Calculated properties

r2SCAN+D3(BJ)-ATM run on C12H10Cl2HgN2O4 (P-1) finished: volume of the conventional unit cell = 345.5 Å³, number of formula units Z = 1, volume per atom = 11.15 Å³
DFT (PBEsol) run on U2Zr (P6/mmm) finished: volume of the conventional unit cell = 59.09 Å³, number of formula units Z = 1
DFT (PBEsol) run on Ga2AlBAs4 (R3m) finished: volume of the conventional unit cell (hexagonal axes) = 489.5 Å³, number of formula units Z = 3, volume per atom = 20.39 Å³
DFT (LDA) run on Cd2SSe (I41/amd) finished: volume of the conventional unit cell (16 atoms) = 327.4 Å³, volume per atom = 20.46 Å³